DFT results

- Cs3LaBi2S6 (space group C2/m, No. 12): r2SCAN+rVV10 cell volume V (Z = 2) 739.7 Å³
- ReCoCuPb (space group F-43m, No. 216): DFT-PBE unit cell volume 245.1 Å³, number of atoms in the cell 16
- Pt2Si (space group I4/mmm): rev-vdW-DF2 unit cell volume 94.20 Å³, number of formula units Z 2
- Cs3RbPb2Si2 (space group I-4c2): DFT-HSE06 conventional cell volume (64 atoms) 2780 Å³
- Ti (space group P6/mmm): DFT-HSE06 unit-cell volume 50.79 Å³, number of atoms in the cell 3
- K2LiCu3S4 (space group C222, No. 21): DFT-r2SCAN volume of the unit cell 386.4 Å³, number of formula units Z 2
- SrO2 (space group I4/mmm, No. 139): DFT-HSE06 unit-cell volume (Z = 2) 84.36 Å³
- RbICl2 (space group P63/mmc, No. 194): DFT-PBEsol unit cell volume (8 atoms) 366.7 Å³
- InI (space group F-43m, No. 216): PET-OMAD-S (machine-learned potential) cell volume V (8 atoms) 445.7 Å³
- Mg3MoN4 (space group Pmn21, No. 31): DFT-HSE06 unit-cell volume 203.6 Å³, number of atoms in the cell 16, volume per atom 12.72 Å³
- HfSiC2 (space group P3m1): DFT-PBE unit-cell volume 158.9 Å³, number of atoms in the cell 12
- AuAlTe2 (space group I-42d): DFT-PBEsol unit cell volume 471.8 Å³, number of formula units Z 4
- ZnMnGe2O6 (space group C2/c, No. 15): r2SCAN+U cell volume V 492.8 Å³, number of formula units Z 4
- Au4Cu2Li3 (space group C2/m, No. 12): PET-OMAD-S (machine-learned potential) unit cell volume (18 atoms) 258.6 Å³
- C10H4Bi2S2 (space group P21/c): rVV10 conventional cell volume (Z = 2) 518.4 Å³
- CaPtP (space group I41md, No. 109): DFT-r2SCAN volume of the unit cell 234.2 Å³, number of atoms in the cell 12
- BaZn3Al2 (space group C2, No. 5): DFT-r2SCAN conventional cell volume (24 atoms) 491.0 Å³
- BaPd2P2 (space group P4/mmm): DFT-r2SCAN cell volume V 104.7 Å³, number of atoms in the cell 5
- Mn5Ga6 (space group Immm): DFT-r2SCAN unit cell volume (22 atoms) 320.6 Å³
- Ba3Y4O9 (space group R3, No. 146): vdW-DF-C09 (remark: doubtful) unit cell volume (hexagonal axes, 48 atoms) 805.2 Å³, volume per atom 16.77 Å³
- VSiCSn (space group P3m1, No. 156): SevenNet-l3i5 (machine-learned potential) unit-cell volume 67.11 Å³, number of formula units Z 1
- Ag3SCl (space group R3, No. 146): r2SCAN+rVV10 unit cell volume (hexagonal axes, 15 atoms) 315.9 Å³
- Sr2Ni3Sn5 (space group Ibam, No. 72): DFT-r2SCAN unit cell volume (40 atoms) 888.4 Å³, volume per atom 22.21 Å³
- LiZnN (space group F-43m): DFT-PBE unit cell volume 120.2 Å³, number of formula units Z 4
- HfSi2 (space group Immm): SevenNet-l3i5 (machine-learned potential) (remark: doubtful: it relaxed to a cell whose proportions differ from the given one's by over 8%) cell volume V 94.70 Å³, number of atoms in the cell 6, volume per atom 15.78 Å³
- Cd7Ge (space group P4/mmm): PET-OMat-S (machine-learned potential) unit-cell volume (8 atoms) 181.0 Å³, volume per atom 22.63 Å³
- Y6PdIn2 (space group P-62m): DFT-PBEsol unit cell volume 241.3 Å³, number of formula units Z 1
- CsIO3 (space group R3m): DFT-PBEsol unit cell volume (hexagonal axes, Z = 3) 294.9 Å³
- Fe5Sn (space group P-3m1, No. 164): DFT-r2SCAN volume of the conventional unit cell (Z = 1) 79.04 Å³
- Sc6TeSe (space group Amm2, No. 38): TM unit cell volume 353.2 Å³, number of formula units Z 2
- BaZrCl6 (space group R-3, No. 148): r2SCAN+rVV10 unit cell volume (hexagonal axes, 24 atoms) 711.8 Å³
- PdCo3 (space group R-3m, No. 166): EAM (force field) volume of the unit cell (hexagonal axes, 12 atoms) 147.4 Å³